Computed values

Crystal; Symmetry; System; Functional; Remark; Result
Ba-Sn compound Ba₅Sn₄; C2/m, No. 12; -; r2SCAN meta-GGA; -; E_form -0.80 eV/atom
La-Sc-Zn compound LaScZn₂; Fm-3m, No. 225; -; r2SCAN meta-GGA; -; mean Sc spin magnetic moment including the spin polarization it induces 0.39 μB
C₂H₆N₆O₂; Cc, No. 9; -; r2SCAN+rVV10; -; "Bader partial charge averaged over C sites 1.31 e; Bader partial charge averaged over H sites 0.45 e; Bader partial charge averaged over O sites -0.60 e; Bader partial charge averaged over N sites -0.69 e"
thallium silver titanium selenide (Tl₂Ag₂TiSe₄); C222, No. 21; -; r2SCAN+rVV10 shifted to the HSE06 gap; -; "calculated absorption edge offset above Eg 0.38 eV; photon energy at which the direct absorption coefficient reaches 10 μm⁻¹ 2.43 eV; direct contribution to the absorption coefficient at 589 nm 0.00 per μm; η_max of an ideal 0.5 μm thick solar cell (direct transitions only) 13.5 %"
SrCs₂Ge₂Se₂S₂; C2/m, No. 12; -; DFT (PBEsol); doubtful; total (electronic + ionic) dielectric constant 15.9
YPuS3; Pnma; -; r2SCAN meta-GGA; -; cell volume per atom 22.2 Å³/atom
strontium plutonium nitride (SrPuN₂); R-3m, No. 166; -; r2SCAN shifted to the HSE06 gap; -; "calculated absorption edge offset above Eg 0.00 eV; photon energy at which the direct absorption coefficient reaches 10 μm⁻¹ 1.87 eV; direct contribution to the absorption coefficient at 589 nm 21 per μm; η_max of an ideal 0.5 μm thick solar cell (direct transitions only) 33.3 %"
rubidium potassium palladium oxide (Rb₂KPdO₂); Pnnm, No. 58; -; HSE06 hybrid DFT; -; "largest magnitude of the magnetisation integrated over one Pd-centred atomic sphere 0.51 μB; largest magnitude of the magnetisation integrated over one O-centred atomic sphere 0.21 μB"
TaNi₂(110)/ZrSe₃(001) interface; -; -; r2SCAN+rVV10 with HSE06 band edges; this method failed a lab check: a barrier's change between two metals on one substrate; "electron barrier height 0.08 eV; hole barrier height 0.87 eV"
NiAs-type PtSn; P63/mmc; Ge substituting for Sn, 25% Ge; v2-sregTM; -; electronic density of states near the Fermi level (within about 0.4 eV) 0.389 states/eV per atom
strontium bismuth oxide (Sr₇Bi₃O₂); I4/mmm, No. 139; -; r2SCAN+rVV10; without LO-TO splitting; highest phonon wavenumber at q = 0 (without LO–TO splitting) 280 cm⁻¹
Mn3TeO6; R3; -; r2SCAN+U; the magnetic order is undecided; total magnetic moment per atom 0.50 μB/atom
SrAu2In5; Immm; -; r2SCAN meta-GGA; -; "principal component of the electric field gradient at the strontium site 5.44 ×10²¹ V/m²; EFG asymmetry parameter η at the Sr site 0.06; Sr quadrupolar coupling magnitude 40.1 MHz; highest NQR transition frequency for Sr 6.69 MHz"
MoVS3Se; Pmm2; P substituting for S (site 2 of 3), 1 in 12; r2SCAN+D3(BJ); -; "lattice parameter along the a axis 3.236 Å; b lattice parameter 12.11 Å; lattice parameter c 5.617 Å; average of the 3 shortest interatomic distances from the doping site 2.284 Å; change in cell volume per atom 1.594 %"
KTl(HF2)2; I422; -; r2SCAN meta-GGA; -; "ab-plane effective electron mass 1.1 mₑ; conduction-band effective mass along c 0.84 mₑ"
C₁₄H₁₄BrNO₄; P2₁, No. 4; -; r2SCAN+rVV10; -; "principal component of the electric field gradient at the nitrogen site -3.21 ×10²¹ V/m²; EFG asymmetry parameter η at the N site 0.11; N quadrupolar coupling magnitude 1.59 MHz; highest NQR transition frequency for N 1.23 MHz; principal component of the electric field gradient at the bromine site 74.4 ×10²¹ V/m²; EFG asymmetry parameter η at the Br site 0.10"